First-principles data

Compound & Space group & Theory & Vibrational entropy S$_{vib}$ at T = 50 K [J/(mol K)] & Vibrational entropy S$_{vib}$ at T = 100 K [J/(mol K)] & Vibrational entropy S$_{vib}$ at T = 200 K [J/(mol K)] & Vibrational entropy S$_{vib}$ at T = 298 K [J/(mol K)] & Vibrational entropy S$_{vib}$ at T = 600 K [J/(mol K)] & Vibrational entropy S$_{vib}$ at T = 1000 K [J/(mol K)] \\
\hline
ordered W$_{0.75}$Mo$_{0.25}$SeS & P$\bar{6}$m2 & r²SCAN+rVV10 & 5.7 & 21.0 & 52.8 & 77.7 & 126.6 & 164.1 \\
Pd5ZnP & P4/mmm & DFT (r2SCAN) & 27.3 & 86.8 & 182.0 & 245.7 & 364.0 & 452.9 \\
Ti5GaSb2 & I4/mcm & DFT (r2SCAN) & 16.8 & 67.2 & 166.4 & 237.6 & 371.2 & 472.0 \\
KGa2Cl7 & Pna21 & r²SCAN+rVV10 & 71 & 164 & 296 & 385 & 552 & 678 \\